First-principles data

Task: estimate the r2SCAN+rVV10 shifted to the HSE06 gap result for CdI2 in P-3m1.
Answer: optical absorption edge at 1 μm⁻¹ (direct transitions only) 3.65 eV, calculated onset–gap separation (E_onset − E_gap) 0.46 eV, optical absorption edge at 10 μm⁻¹ (direct transitions only) 3.97 eV, absorption coefficient at 589 nm from direct transitions 0.00 per μm and η_max of an ideal 0.5 μm thick solar cell (direct transitions only) 0.7 %